Computed values

According to DFT-HSE06, Pb2(HF2)(PF6)F2 in P-1 has a high-frequency dielectric constant ε_∞ of 2.50, a refr. index of 1.58, a linear birefringence of 0.050, an electronic zero-frequency reflectivity R(0) of 0.050 and an electronic part of the polarisability (α_el) of 14.2 Å³ per formula unit.